pyrite-type cadmium peroxide; DFT-r2SCAN; zz component of the Cd electric-field-gradient tensor in its principal axis system: 0.41 ×10²¹ V/m²; EFG asymmetry parameter η at the Cd site: 0.00; zz component of the O electric-field-gradient tensor in its principal axis system: 28.8 ×10²¹ V/m²; EFG asymmetry parameter η at the O site: 0.00; magnitude of the O quadrupole coupling constant: 17.8 MHz; highest nuclear quadrupole resonance frequency of oxygen: 5.34 MHz
θ-Al2O3 in C2/m, Ga on Al's site next to Si on Al's site; DFT-HSE06; E_b for (Ga_Al–Si_Al)⁺¹ from Ga_Al⁰ + Si_Al⁺¹ (positive = bound): 0.03 eV; E_b for (Ga_Al–Si_Al)⁻¹ from Ga_Al⁰ + Si_Al⁻¹ (positive = bound): 0.83 eV
amorphous SiO2 covered by Mn3Hf; r2SCAN with HSE06 band edges (remark: a learned potential made the glass; doubtful); barrier height Φ_Bp: 5.283 eV
Al2RhZr in P4/mmm; OFR2; density of states N(E) averaged over approximately E_F ± 0.4 eV: 0.568 states/eV per atom